Compound & Method & Hole ionization threshold [eV] \\
\hline
10 µm thick 3C-AlN layer doped at 2 × 10¹⁵ cm⁻³ & Golden-rule ionisation rates on PBE orbitals with energies corrected to HSE06 & 5.32 \\